First-principles data

We ran DFT (PBEsol) on Pd3Na2O4 (#71) (-2% [001] uniaxial strain) (remark: without LO-TO splitting) and found that its highest-frequency Γ mode without LO–TO splitting is 568 cm^-1.